Calculated properties

| Compound | Space group | Method | Result |
|---|---|---|---|
| sodium silver fluoride (NaAg$_{5}$F$_{6}$) | C2/m, no. 12 | HSE | calculated minimum vertical gap between the valence and conduction bands 1.67 eV; calculated E$_{gap}$ with SO coupling 1.64 eV |
| AsBi$_{2}$SbY$_{4}$ | P2/m, no. 10 | PET-MAD-S 1.6 (machine-learned potential) | G$_{H}$ 35.05 GPa; VRH-averaged elastic modulus E 86.94 GPa; VRH Poisson's ratio 0.240; longitudinal wave speed c$_{L}$ in a polycrystal 3.861 km s⁻¹; speed of sound (shear waves, polycrystal) 2.258 km s⁻¹; θ$_{D}$ from the mean sound velocity 241.8 K |
| Zr$_{6}$RuIn$_{2}$ intermetallic | P$\bar{6}$2m, no. 189 | r²SCAN | bulk modulus B$_{0}$ 104 GPa |
| ScNiSn intermetallic | Pnma, no. 62 | r²SCAN | frequency-pressure slope of the highest phonon mode 4.0 cm-1/GPa; mode gamma of the highest-energy phonon 1.70; minimum of −∂ln ω$_{i}$/∂ln V over modes with ω$_{i}$ ≥ 50 cm-1 0.5; modulus of volume elasticity 106 GPa |